Calculated properties

Task: estimate the r2SCAN+rVV10 result for orthorhombic LaInO3(110) with a fcc Au(111) overlayer (remark: this method failed a lab check: work of separation).
Answer: work of separation W_sep 0.830 J/m^2

Q: What does r2SCAN+rVV10 give for mullite-type Bi2Al4O9(001) with an anti-ThCr2Si2-type Gd2BiO2(001) overlayer (remark: this method failed a lab check: work of separation)?
A: The work of separation W_sep is 1.82 J/m^2.

Task: estimate the r2SCAN+rVV10 result for tetragonal TiAl3(001) with a cubic HfN(100) overlayer.
Answer: work of separation W_sep 2.56 J/m^2, shortest distance across the interface 2.29 Å and contact potential -2.17 eV

Task: estimate the r2SCAN+rVV10 result for Ni(111) on ZnAl2O4(001) (spinel structure) (remark: this method failed a lab check: a work of adhesion's change between two substrates).
Answer: work of separation W_sep 1.56 J/m^2, metal–substrate work of adhesion Wa (not exceeding 2σ_metal) 1.56 J/m^2 and equilibrium contact angle 112 °

Q: What does r2SCAN+rVV10 give for trigonal SrSb2O6(10-12) with a cubic Si(100) overlayer?
A: The work of separation W_sep is 2.20 J/m^2, the shortest distance across the interface is 1.68 Å and the interface dipole potential is 0.869 eV.

Q: What does r2SCAN+rVV10 give for Fm-3m ZrO2(110) on P-1 HfZrO4(001) [baddeleyite (001)]?
A: The work of separation W_sep is 2.03 J/m^2, the shortest distance across the interface is 1.94 Å and the interface dipole potential is -1.34 eV.

Task: estimate the r2SCAN+rVV10 result for tetragonal ZnSiAs2(101) with a cubic YPd3(110) overlayer (remark: this method failed a lab check: work of separation).
Answer: work of separation W_sep 2.27 J/m^2

Task: estimate the r2SCAN+rVV10 result for monoclinic Lu2SiO5(11-1) with a hexagonal La(0001) overlayer, lattice match 2 (remark: this method failed a lab check: work of separation).
Answer: work of separation W_sep 1.38 J/m^2

Task: estimate the r2SCAN+rVV10 result for rhombohedral NiS(02-21) with a cubic Ir(110) overlayer.
Answer: work of separation W_sep 3.23 J/m^2, shortest distance across the interface 2.24 Å and contact potential -0.404 eV

Task: estimate the r2SCAN+rVV10 result for Pm-3n Mo3Ga(100) on P6/mmm TaB2(10-12).
Answer: work of separation W_sep 4.08 J/m^2, shortest distance across the interface 2.20 Å and contact potential -0.03 eV

Q: What does r2SCAN+rVV10 give for trigonal Ge2Sb2Te5(0001) with a hexagonal Ru7B3(0001) overlayer (remark: this method failed a lab check: work of separation)?
A: The work of separation W_sep is 2.63 J/m^2.

Q: What does r2SCAN+rVV10 give for rhombohedral Bi2Te2Se(0001) with a zinc-blende AlSb(111)A overlayer, lattice match 2?
A: The work of separation W_sep is 0.460 J/m^2, the shortest distance across the interface is 2.85 Å and the interface dipole potential is 0.107 eV.

Task: estimate the r2SCAN+rVV10 result for rhombohedral LiCoO2(10-14) with a rock-salt NiO(100) overlayer.
Answer: work of separation W_sep 2.71 J/m^2, shortest distance across the interface 1.97 Å and interface dipole potential -0.202 eV

Q: What does r2SCAN+rVV10 give for trigonal Te(10-10) with a cubic CsPbF3(100) overlayer?
A: The work of separation W_sep is 0.20 J/m^2, the shortest distance across the interface is 2.80 Å and the interface dipole potential is -0.67 eV.

Task: estimate the r2SCAN+rVV10 result for I4/mmm Bi2O2Se(103) on Fm-3m PbS(110).
Answer: work of separation W_sep 0.643 J/m^2, shortest distance across the interface 2.35 Å and interface dipole potential -0.106 eV

Task: estimate the r2SCAN+rVV10 result for tetragonal AlInAs2(001) [zincblende (100)] with a monoclinic GaTe(20-1) overlayer.
Answer: work of separation W_sep 0.23 J/m^2, shortest distance across the interface 3.41 Å and interface dipole potential -0.31 eV

Task: estimate the r2SCAN+rVV10 result for tetragonal CuInSe2(110) with a hexagonal CuI(10-10) overlayer.
Answer: work of separation W_sep 0.181 J/m^2, shortest distance across the interface 2.31 Å and interface dipole potential -0.0141 eV

Task: estimate the r2SCAN+rVV10 result for P-3m1 TiTe2(0001) on P-6m2 NbN(10-11).
Answer: work of separation W_sep 1.80 J/m^2, shortest distance across the interface 2.83 Å and contact potential 1.41 eV

Task: estimate the r2SCAN+rVV10 result for P4132 Mo3Al2C(110) on F-43m GaAs(110) (remark: this method failed a lab check: work of separation).
Answer: work of separation W_sep 2.16 J/m^2

Q: What does r2SCAN+rVV10 give for orthorhombic HfSi(210) with a fcc Pt(100) overlayer, lattice match 3?
A: The work of separation W_sep is 4.86 J/m^2, the shortest distance across the interface is 2.24 Å and the contact potential is 1.56 eV.

Q: What does r2SCAN+rVV10 give for orthorhombic BaCu2Se2(001) with a tetragonal Mo3B2(110) overlayer (remark: this method failed a lab check: work of separation)?
A: The work of separation W_sep is 2.88 J/m^2.

Q: What does r2SCAN+rVV10 give for orthorhombic Zr3AlN(001) with a body-centered tetragonal In(101) overlayer, lattice match 2?
A: The work of separation W_sep is 2.28 J/m^2, the shortest distance across the interface is 2.85 Å and the contact potential is 0.0187 eV.

Q: What does r2SCAN+rVV10 give for P-4m2 AlInAs2(100) [zincblende (110)] on I-42d CuInSe2(110)?
A: The work of separation W_sep is 1.45 J/m^2, the shortest distance across the interface is 2.35 Å and the interface dipole potential is 0.0196 eV.

Q: What does r2SCAN+rVV10 give for Pmn21 WTe2(001) on F-43m BeSe(111)A, fit 2 (remark: this method failed a lab check: work of separation)?
A: The work of separation W_sep is 0.350 J/m^2.

Q: What does r2SCAN+rVV10 give for Ruddlesden-Popper Ba2ZrS4(001) with a triclinic HfZrO4(001) [baddeleyite (001)] overlayer?
A: The work of separation W_sep is 1.11 J/m^2, the shortest distance across the interface is 2.66 Å and the interface dipole potential is 1.68 eV.

Task: estimate the r2SCAN+rVV10 result for the interface between Mo(110) and β-gallia-structured Al2O3(100) (remark: this method failed a lab check: a work of adhesion's change between two substrates).
Answer: work of separation W_sep 0.920 J/m^2, metal–substrate work of adhesion Wa (not exceeding 2σ_metal) 0.922 J/m^2 and equilibrium contact angle 137 °

Task: estimate the r2SCAN+rVV10 result for orthorhombic Ca2SiO4(010) with a monoclinic ScAl3N4(010) [wurtzite (11-20)] overlayer.
Answer: work of separation W_sep 1.57 J/m^2, shortest distance across the interface 1.79 Å and interface dipole potential 1.02 eV

Q: What does r2SCAN+rVV10 give for rhombohedral Ga2O3(01-12) with a cubic GaP(110) overlayer?
A: The work of separation W_sep is 0.870 J/m^2, the shortest distance across the interface is 1.67 Å and the interface dipole potential is 0.727 eV.

Task: estimate the r2SCAN+rVV10 result for the interface between Al(001) and YAlO3(100) (remark: this method failed a lab check: a work of adhesion's change between two substrates).
Answer: work of separation W_sep 1.35 J/m^2, metal–substrate work of adhesion Wa (not exceeding 2σ_metal) 1.35 J/m^2 and equilibrium contact angle 83 °

Task: estimate the r2SCAN+rVV10 result for C2/c BiVO4(010) on F-43m ZnS(110).
Answer: work of separation W_sep 0.610 J/m^2, shortest distance across the interface 2.04 Å and interface dipole potential -0.317 eV

Task: estimate the r2SCAN+rVV10 result for scheelite-type CaZnF4(112) with a fcc Ag(111) overlayer (remark: this method failed a lab check: work of separation).
Answer: work of separation W_sep 0.572 J/m^2

Task: estimate the r2SCAN+rVV10 result for the interface between Nb(110) and SrF2(111) (remark: this method failed a lab check: a work of adhesion's change between two substrates).
Answer: work of separation W_sep 0.610 J/m^2, metal–substrate work of adhesion Wa (not exceeding 2σ_metal) 0.612 J/m^2 and equilibrium contact angle 139 °